First-principles data

At the DFT-r2SCAN level, Sc6Cu5Au (space group Cmmm) shows a ratio of absorption cross-section to particle volume for a small sphere suspended in water at wavelengths of 400 to 700 nm of 27 μm²/μm³ and a ratio of absorption cross-section to particle volume for a small sphere suspended in water at wavelengths of 700 to 1350 nm of 8.8 μm²/μm³. According to DFT-r2SCAN, Y2RuAl3 (space group P63/mmc) has a ratio of absorption cross-section to particle volume for a small sphere suspended in water at wavelengths of 400 to 700 nm of 14 μm²/μm³ and a ratio of absorption cross-section to particle volume for a small sphere suspended in water at wavelengths of 700 to 1350 nm of 4.6 μm²/μm³. At the DFT-r2SCAN level, La2RuPt3Al4 (space group P-4m2) shows a ratio of absorption cross-section to particle volume for a small sphere suspended in water at wavelengths of 400 to 700 nm of 20 μm²/μm³ and a ratio of absorption cross-section to particle volume for a small sphere suspended in water at wavelengths of 700 to 1350 nm of 5.4 μm²/μm³. According to DFT-r2SCAN, Ta2Nb5Mo (space group I4/mmm) has a ratio of absorption cross-section to particle volume for a small sphere suspended in water at wavelengths of 400 to 700 nm of 12 μm²/μm³ and a ratio of absorption cross-section to particle volume for a small sphere suspended in water at wavelengths of 700 to 1350 nm of 4.8 μm²/μm³. At the r2SCAN+rVV10 level, Ba2AuSb2 (space group C2/m) shows a ratio of absorption cross-section to particle volume for a small sphere suspended in water at wavelengths of 400 to 700 nm of 14 μm²/μm³ and a ratio of absorption cross-section to particle volume for a small sphere suspended in water at wavelengths of 700 to 1350 nm of 2.9 μm²/μm³. At the DFT-r2SCAN level, Ag5InSn (space group P4/mmm) shows a ratio of absorption cross-section to particle volume for a small sphere suspended in water at wavelengths of 400 to 700 nm of 23 μm²/μm³ and a ratio of absorption cross-section to particle volume for a small sphere suspended in water at wavelengths of 700 to 1350 nm of 2.0 μm²/μm³. At the DFT-r2SCAN level, Ni2GaAl2 (space group P-3m1) shows a ratio of absorption cross-section to particle volume for a small sphere suspended in water at wavelengths of 400 to 700 nm of 16 μm²/μm³ and a ratio of absorption cross-section to particle volume for a small sphere suspended in water at wavelengths of 700 to 1350 nm of 7.3 μm²/μm³. According to DFT-r2SCAN, Cu3Au-type Mn3Ge has a ratio of absorption cross-section to particle volume for a small sphere suspended in water at wavelengths of 400 to 700 nm of 15 μm²/μm³ and a ratio of absorption cross-section to particle volume for a small sphere suspended in water at wavelengths of 700 to 1350 nm of 4.7 μm²/μm³. At the DFT-r2SCAN level, TiPd9Sn2 (space group P4/mmm) shows a ratio of absorption cross-section to particle volume for a small sphere suspended in water at wavelengths of 400 to 700 nm of 11 μm²/μm³ and a ratio of absorption cross-section to particle volume for a small sphere suspended in water at wavelengths of 700 to 1350 nm of 2.8 μm²/μm³. At the DFT-r2SCAN level, PrRh4B4 (space group P42/nmc) shows a ratio of absorption cross-section to particle volume for a small sphere suspended in water at wavelengths of 400 to 700 nm of 15 μm²/μm³ and a ratio of absorption cross-section to particle volume for a small sphere suspended in water at wavelengths of 700 to 1350 nm of 5.1 μm²/μm³. At the DFT-r2SCAN level, BaAuGaGe2 (space group I-4m2) shows a ratio of absorption cross-section to particle volume for a small sphere suspended in water at wavelengths of 400 to 700 nm of 14 μm²/μm³ and a ratio of absorption cross-section to particle volume for a small sphere suspended in water at wavelengths of 700 to 1350 nm of 5.7 μm²/μm³. According to DFT-r2SCAN, CaPd4Si4 (space group P42/nmc) has a ratio of absorption cross-section to particle volume for a small sphere suspended in water at wavelengths of 400 to 700 nm of 17 μm²/μm³ and a ratio of absorption cross-section to particle volume for a small sphere suspended in water at wavelengths of 700 to 1350 nm of 5.4 μm²/μm³. At the r2SCAN+rVV10 level, Sn6P2TeSe3 (space group C2/m) shows a ratio of absorption cross-section to particle volume for a small sphere suspended in water at wavelengths of 400 to 700 nm of 8.5 μm²/μm³ and a ratio of absorption cross-section to particle volume for a small sphere suspended in water at wavelengths of 700 to 1350 nm of 2.9 μm²/μm³. At the DFT-r2SCAN level, Y2CuP (space group Amm2) shows a ratio of absorption cross-section to particle volume for a small sphere suspended in water at wavelengths of 400 to 700 nm of 15 μm²/μm³ and a ratio of absorption cross-section to particle volume for a small sphere suspended in water at wavelengths of 700 to 1350 nm of 7.1 μm²/μm³. According to r2SCAN+rVV10, Hf3Bi2Te2 (space group C2/m) has a ratio of absorption cross-section to particle volume for a small sphere suspended in water at wavelengths of 400 to 700 nm of 13 μm²/μm³ and a ratio of absorption cross-section to particle volume for a small sphere suspended in water at wavelengths of 700 to 1350 nm of 7.1 μm²/μm³. At the DFT-r2SCAN level, Fe4NiRh5 (space group P4/mmm) shows a ratio of absorption cross-section to particle volume for a small sphere suspended in water at wavelengths of 400 to 700 nm of 9.4 μm²/μm³ and a ratio of absorption cross-section to particle volume for a small sphere suspended in water at wavelengths of 700 to 1350 nm of 4.2 μm²/μm³. At the DFT-r2SCAN level, La8Zn (space group I4/mmm) shows a ratio of absorption cross-section to particle volume for a small sphere suspended in water at wavelengths of 400 to 700 nm of 13 μm²/μm³ and a ratio of absorption cross-section to particle volume for a small sphere suspended in water at wavelengths of 700 to 1350 nm of 2.9 μm²/μm³. According to r2SCAN+rVV10, BaCaCuSb2 (space group Cmc21) has a ratio of absorption cross-section to particle volume for a small sphere suspended in water at wavelengths of 400 to 700 nm of 11 μm²/μm³ and a ratio of absorption cross-section to particle volume for a small sphere suspended in water at wavelengths of 700 to 1350 nm of 10 μm²/μm³. According to DFT-r2SCAN, SrPd6As4 (space group P-6m2) has a ratio of absorption cross-section to particle volume for a small sphere suspended in water at wavelengths of 400 to 700 nm of 22 μm²/μm³ and a ratio of absorption cross-section to particle volume for a small sphere suspended in water at wavelengths of 700 to 1350 nm of 6.1 μm²/μm³. At the DFT-r2SCAN level, Sc5Mg4Hf (space group P4/mmm) shows a ratio of absorption cross-section to particle volume for a small sphere suspended in water at wavelengths of 400 to 700 nm of 23 μm²/μm³ and a ratio of absorption cross-section to particle volume for a small sphere suspended in water at wavelengths of 700 to 1350 nm of 6.3 μm²/μm³. At the DFT-r2SCAN level, Mg3RhAl3Si2 (space group P-62m) shows a ratio of absorption cross-section to particle volume for a small sphere suspended in water at wavelengths of 400 to 700 nm of 12 μm²/μm³ and a ratio of absorption cross-section to particle volume for a small sphere suspended in water at wavelengths of 700 to 1350 nm of 6.1 μm²/μm³. According to DFT-r2SCAN, La3In4Ge (space group I4/mcm) has a ratio of absorption cross-section to particle volume for a small sphere suspended in water at wavelengths of 400 to 700 nm of 19 μm²/μm³ and a ratio of absorption cross-section to particle volume for a small sphere suspended in water at wavelengths of 700 to 1350 nm of 6.4 μm²/μm³. According to DFT-r2SCAN, Sr3IrGa (space group Pmmn) has a ratio of absorption cross-section to particle volume for a small sphere suspended in water at wavelengths of 400 to 700 nm of 25 μm²/μm³ and a ratio of absorption cross-section to particle volume for a small sphere suspended in water at wavelengths of 700 to 1350 nm of 8.7 μm²/μm³. At the DFT-r2SCAN level, ThOs2B2 (space group Fddd) shows a ratio of absorption cross-section to particle volume for a small sphere suspended in water at wavelengths of 400 to 700 nm of 11 μm²/μm³ and a ratio of absorption cross-section to particle volume for a small sphere suspended in water at wavelengths of 700 to 1350 nm of 4.2 μm²/μm³. According to DFT-r2SCAN, La2Ir4ZnGe3 (space group P-4m2) has a ratio of absorption cross-section to particle volume for a small sphere suspended in water at wavelengths of 400 to 700 nm of 14 μm²/μm³ and a ratio of absorption cross-section to particle volume for a small sphere suspended in water at wavelengths of 700 to 1350 nm of 4.9 μm²/μm³. According to DFT-r2SCAN, Nb4AlC2 (space group Cmcm) has a ratio of absorption cross-section to particle volume for a small sphere suspended in water at wavelengths of 400 to 700 nm of 12 μm²/μm³ and a ratio of absorption cross-section to particle volume for a small sphere suspended in water at wavelengths of 700 to 1350 nm of 4.9 μm²/μm³. According to DFT-r2SCAN, Ba2SrMg (space group P4mm) has a ratio of absorption cross-section to particle volume for a small sphere suspended in water at wavelengths of 400 to 700 nm of 45 μm²/μm³ and a ratio of absorption cross-section to particle volume for a small sphere suspended in water at wavelengths of 700 to 1350 nm of 8.3 μm²/μm³. At the DFT-r2SCAN level, SrMgNi4 (space group F-43m) shows a ratio of absorption cross-section to particle volume for a small sphere suspended in water at wavelengths of 400 to 700 nm of 23 μm²/μm³ and a ratio of absorption cross-section to particle volume for a small sphere suspended in water at wavelengths of 700 to 1350 nm of 4.8 μm²/μm³. At the DFT-r2SCAN level, Rh2Ga (space group I4/mmm) shows a ratio of absorption cross-section to particle volume for a small sphere suspended in water at wavelengths of 400 to 700 nm of 16 μm²/μm³ and a ratio of absorption cross-section to particle volume for a small sphere suspended in water at wavelengths of 700 to 1350 nm of 4.5 μm²/μm³. At the DFT-r2SCAN level, YPd15Sb4 (space group P4/mmm) shows a ratio of absorption cross-section to particle volume for a small sphere suspended in water at wavelengths of 400 to 700 nm of 14 μm²/μm³ and a ratio of absorption cross-section to particle volume for a small sphere suspended in water at wavelengths of 700 to 1350 nm of 4.2 μm²/μm³. At the DFT-r2SCAN level, Ti6MnTe2 (space group P-62m) shows a ratio of absorption cross-section to particle volume for a small sphere suspended in water at wavelengths of 400 to 700 nm of 13 μm²/μm³ and a ratio of absorption cross-section to particle volume for a small sphere suspended in water at wavelengths of 700 to 1350 nm of 4.0 μm²/μm³. According to DFT-r2SCAN, La4Ni3Rh (space group Pmm2) has a ratio of absorption cross-section to particle volume for a small sphere suspended in water at wavelengths of 400 to 700 nm of 15 μm²/μm³ and a ratio of absorption cross-section to particle volume for a small sphere suspended in water at wavelengths of 700 to 1350 nm of 5.0 μm²/μm³.